Simulation summary

At the r2SCAN meta-GGA level, Ca5Mg6 [C2/m] shows a 450 nm reflectance of 67 %, a 550 nm reflectance of 74 %, a 633 nm reflectance of 76 % and a 650 nm reflectance of 77 %.